HgRa2O2I2 (C2/m) | r2SCAN+rVV10 shifted to the HSE06 gap | real part of the refractive index for E ∥ b at 589 nm: 2.06 | index of refraction at 589 nm for light polarized 48° from the c-axis: 2.07 | refractive index n at 14° from [100] (λ = 589 nm): 2.14